Computed values

isotropic Eliashberg theory in r2SCAN run on LaNi3Si2 (P63/mmc) finished: superconducting transition temperature from isotropic Eliashberg theory = 1.3 K
isotropic Eliashberg theory in r2SCAN run on Sc2Rh3In (P-3m1) finished: superconducting transition temperature from isotropic Eliashberg theory = 0.0 K
isotropic Eliashberg theory in r2SCAN run on C2NbZr (R-3m, no. 166), spin-orbit: if heavy finished: superconducting transition temperature from isotropic Eliashberg theory = 6.6 K
Eliashberg theory (on r2SCAN's linear response, with PBEsol's spin-orbit correction) run on SbSc5Te4 (R-3m, no. 166), spin-orbit: if heavy finished: superconducting transition temperature from isotropic Eliashberg theory = 0.0 K, superconducting transition temperature from anisotropic Eliashberg theory in r2SCAN, including any correction for spin-orbit coupling = 0.0 K, electron-phonon coupling strength = 0.29, logarithmic moment ω_log of the Eliashberg spectral function at the r2SCAN level, after any spin-orbit correction = 15.6 meV, r2SCAN electronic specific heat coefficient γ, including any spin-orbit correction = 18.15 mJ/(mol K²), λ × mean-squared phonon energy from r2SCAN (SOC correction included, if any) = 100 meV²
isotropic Eliashberg theory in r2SCAN run on CdSi7Sr4 (C2, no. 5) finished: superconducting transition temperature from isotropic Eliashberg theory = 0.7 K